Calculated properties

| Crystal | Symmetry | Case | Theory | Remark | Result |
|---|---|---|---|---|---|
| (102) RbNdTa2O7 surface | P4/mmm | outermost layer a half-occupied layer of O, subsurface O and O, from the bulk band edges | r²SCAN | 4f levels left out | surface ionisation energy 6.5 eV |
| CsSi(P2O7)F | P2_1 | oxygen-site chlorine, 2a position (0.3, 0.39, 0.41), optimal growth conditions for forming this defect | r2SCAN with HSE06 band edges | further charges may be stable | formation energy at the VBM for charge state +1 -2.21 eV; formation energy at the VBM for charge state 0 2.12 eV; formation energy at the VBM for charge state -1 5.84 eV |
| Pd5Ag3 | Fmmm | - | r²SCAN | - | elastic stiffness constant C44 68.2 GPa; elastic stiffness constant C55 24.6 GPa; elastic stiffness constant C66 68.1 GPa |
| Hf2TiO6 | P4_2/mnm | - | r²SCAN | - | calculated density 7.82 g/cc; energy above the lowest-energy combination of other phases 50 meV atom⁻¹; cohesive energy per atom 7.42 eV/atom |
| NaSmTe2 | R-3m | - | r2SCAN+rVV10 | - | ratio of bulk to shear moduli (K/G) 1.58; longitudinal wave velocity 3.33 km s⁻¹; shear wave velocity 1.95 km s⁻¹; Debye velocity 2.16 km s⁻¹; θ_Debye 202 K; glass limit of κ_lat 0.40 W/(m·K) |
| film of SrSn2As2(0001) on ferroelectric orthorhombic HfO2(100) | - | - | r2SCAN+rVV10 | this method failed a lab check: work of separation | work of separation 0.45 J m⁻² |
| InGaZnO4 | P2/m | gallium-site aluminum next to a gallium vacancy, modeled as an ordered alloy | HSE | the host may rearrange around Al_Ga–v_Ga(0); Al_Ga–v_Ga can rearrange into a lower defect | ε(-2/0) − Ev 1.63 eV; Ec − ε(-2/0) 1.35 eV |
| Lu2NBi | P4/nmm | - | r²SCAN | - | mean atomic volume 22 A^3/atom |
| CsNb(PO4)2 | C2/m | - | r²SCAN | - | principal EFG component Vzz at the Cs site 4.42 ×10²¹ V/m²; quadrupole asymmetry parameter for cesium 0.43; magnitude of CQ(Cs) 0.367 MHz; highest nuclear quadrupole resonance frequency of cesium 0.077 MHz; principal EFG component Vzz at the Nb site 2.77 ×10²¹ V/m²; quadrupole asymmetry parameter for niobium 0.79 |
| ZrNi2Cu3 | P6/mmm | fixed ZrNi2Zn3 cell | LDA | - | magnetic moment per atom 0.0 μB per atom |
| Pb4Zr3TiO12 | P1 | self-trapped electron | r²SCAN | - | trapping energy 0.60 eV; depth of the level below the bottom of the conduction band 1.40 eV; lattice distortion energy 0.80 eV |
| P2Se3 | P-3m1 | - | r2SCAN-L | doubtful: the gap is so narrow that the bands may be inverted | directionally averaged hole effective mass (harmonic mean) 0.355 m₀ |
| Ti4GaC2P | P-6m2 | - | r²SCAN | - | principal EFG component Vzz at the P site -3.54 ×10²¹ V/m²; quadrupole asymmetry parameter for phosphorus 0.00 |
| CeRuSi2 | P21/m | - | r²SCAN | - | principal EFG component Vzz at the Ru site -4.01 ×10²¹ V/m²; quadrupole asymmetry parameter for ruthenium 0.23; magnitude of CQ(Ru) 44.6 MHz; highest nuclear quadrupole resonance frequency of ruthenium 13.3 MHz |
| CsNaHfS3 | Cmcm | - | r2SCAN+rVV10 | - | magnitude of CQ(Na) 0.521 MHz; highest nuclear quadrupole resonance frequency of sodium 0.297 MHz; principal EFG component Vzz at the Hf site 10.6 ×10²¹ V/m²; quadrupole asymmetry parameter for hafnium 0.15; magnitude of CQ(Hf) 862 MHz; highest nuclear quadrupole resonance frequency of hafnium 184 MHz |
| Ti2SiCrC4 | P3m1 | - | r²SCAN | - | magnetic moment per atom 0.2 μB per atom |
| alpha-quartz GeO2 | P3_121 | germanium-site yttrium | HSE | Y_Ge can rearrange into a lower defect; the host may rearrange around Y_Ge(+2); a lower state of Y_Ge(+2) may be missing; shallow levels aren't counted | highest thermodynamically stable charge state 2 e |
| film of TaB2(10-12) on cubic CdSe(110), coincidence cell 3 | - | - | r2SCAN+rVV10 | this method failed a lab check: work of separation | work of separation 1.67 J m⁻² |
| AlInW2O8 | P-3m1 | - | GGA-PBEsol | - | mean atomic volume 16 A^3/atom |
| SnIrSe3 | P2_1/m | - | r2SCAN+rVV10 | - | centre of gravity of the occupied Se 4p states with respect to the Fermi energy -3.60 eV |
| SrVO3 | P2_1/m | calculated at 300 K | r2SCAN+U | - | v_median of heat carriers along the axis of smallest κ 2.3 km s⁻¹; κ-weighted median phonon lifetime for transport along the least conductive direction 19 ps |
| interface between VIr3 and ZnO(10-10) | - | - | r2SCAN with HSE06 band edges | this method failed its lab check | Schottky barrier to the conduction band -0.09 eV; Schottky barrier to the valence band 2.59 eV |
| DyZnIn | P6_3/mmc | - | r²SCAN | - | real part of the dielectric constant at a wavelength of 633 nm -1.5; imaginary part of the dielectric constant at a wavelength of 633 nm 12 |
| YTiNi | P4/nmm | interstitial He | r²SCAN | - | interstitial helium binding energy -1.54 eV; volume occupied by a single inserted He atom 3.8 Å³; Δμ_tot of the cell upon incorporation of a single He atom 0.00 Bohr magnetons |